Simulation summary

compound & symmetry & functional & remark & result \\
\hline
In$_3$NpBr$_7$ & Cm & r²SCAN+U & - & unit cell volume (Z = 2) 792.0 Å³; volume per atom 36.00 Å³ \\
ordered Mg$_{0.25}$Zn$_{0.75}$Se & P-43m & WC & - & unit cell volume 191.7 Å³; number of atoms in the cell 8 \\
CaLuCuS3 & Cmcm & DFT-HSE06 & - & unit cell volume 483.4 Å³; number of formula units Z 4 \\
BaAg$_2$S$_2$ & I4/mmm & DFT-PBEsol & - & unit cell volume 215.5 Å³; number of formula units Z 2 \\
Ag$_2$As$_2$SnS$_6$ & P-3 & rev-vdW-DF2 & doubtful: it relaxed to a cell whose proportions differ from the given one's by over 8% & unit cell volume 241.7 Å³; number of formula units Z 1 \\
ordered Ta$_{0.5}$Nb$_{0.5}$P & P-6m2 & MACE-MPA-0 (machine-learned potential) & - & unit cell volume (4 atoms) 61.92 Å³ \\
LaBiO$_2$Te & I4mm & DFT-PBEsol & - & unit cell volume (Z = 2) 206.3 Å³ \\
Mn$_3$Co$_4$Ge & I4/mmm & DFT-r2SCAN & - & unit cell volume 183.8 Å³; number of formula units Z 2; volume per atom 11.49 Å³ \\